First-principles data

When V<sub>4</sub>Ti<sub>8</sub>Sr<sub>11</sub>NaN<sub>24</sub> [P4mm, no. 99] is calculated with GGA-PBEsol, the enthalpy of formation is -1.3 eV atom⁻¹.

We ran rVV10 on a substitutional Se impurity at the S site (2-fold site) in stibnite Sb<sub>2</sub>S<sub>3</sub> (substitution level 1/24) and found that its computed widest DOS gap near the Fermi level E<sub>F</sub> is 1.162 eV and its computed E<sub>LUMO</sub> − E<sub>HOMO</sub> is 1.162 eV. Measurements on undoped Sb2S3 (Pnma) find a band gap of 1.62 eV.